First-principles data

r2SCAN+rVV10 gives Si2Te in Cmcm a ħω_p of 1.05 eV, a r.m.s. Fermi speed of 3.94 ×10⁵ m/s, an electrical resistivity times electron MFP of 189 ×10⁻¹⁶ Ω m², a minimum plasma energy ħω_p of 0.67 eV, a ħω_p (max) of 1.54 eV and a product of resistivity and electron mean free path along the most favourable axis of 97.8 ×10⁻¹⁶ Ω m².
r2SCAN gives tetragonal Ni₂BaAs₂ a N(EF) of 0.70 per eV per atom.
PBEsol gives a Sn atom occupying a Zr lattice site in Zr₂S in No. 194 (1 in 16) a density of states within about 0.4 eV of the Fermi energy of 0.578 states/eV per atom.
r2SCAN+rVV10 predicts that C12H10CuN6S2 in C2/c has a H 1s orbital occupancy per atom of 0.6, an occupied H 1s band center relative to the valence band maximum of -7.01 eV, a S 3p orbital occupancy per atom of 4.3 and an occupied S 3p band center relative to the valence band maximum of -2.48 eV.
r2SCAN predicts that Zn₄Pt₅Mn in No. 123 has a DOS at EF with SOC of 0.25 per eV per atom and a binding energy per atom relative to free atoms (SOC included) of 4.11 eV atom⁻¹.
r2SCAN predicts that Hf₄ON in No. 109 has a ħω_p of 3.61 eV, a r.m.s. Fermi speed of 4.52 ×10⁵ m/s, an electrical resistivity times electron MFP of 17.6 ×10⁻¹⁶ Ω m², a minimum plasma energy ħω_p of 2.90 eV, a ħω_p (max) of 4.72 eV and a product of resistivity and electron mean free path along the most favourable axis of 10.3 ×10⁻¹⁶ Ω m².
HSE06 gives antisite Si on the Mg sublattice in high-temperature clinoenstatite (magnesium metasilicate) (site 4e at 0 0.1 0.25) (remark: further charges may be stable) a (2+/0) thermodynamic transition level above the valence band edge of 4.53 eV and a (2+/0) thermodynamic transition level below the conduction band edge of 2.06 eV.
r2SCAN+rVV10 gives a-Si–Al–Ge–O (18.9 at.% Si, 9.8 at.% Al, 6.3 at.% Ge and 65 at.% O) (remark: a learned potential made the glass) an isochoric specific heat capacity from harmonic phonons at 500 K of 0.877 J/g·K and an isochoric specific heat capacity from harmonic phonons at 600 K of 0.929 J/g·K.
r2SCAN+rVV10 predicts that C₆H₆N₄ in No. 14 has a formation energy relative to the convex hull of 161 meV atom⁻¹, a cohesive energy of 5.00 eV atom⁻¹ and a crystal density of 1.48 g/cm³.
r2SCAN gives Hf₃Zn₄O₁₀ in No. 31 a calculated Eg of 1.6 eV.
r2SCAN+rVV10 predicts that U₂AgNa₂Se₆ in No. 12 has an occupied Se 4p band center relative to the valence band maximum of -2.57 eV.
r2SCAN+rVV10 shifted to the HSE06 gap gives C₉H₁₁Br₂NO₂ in No. 2 a refractive index for 589 nm light polarised at an angle of 30° to the a-axis of 1.67, a real part of the refractive index at 589 nm with the electric field 37° off the b axis of 1.77 and a refractive index at 589 nm at 34° to the c axis of 1.84.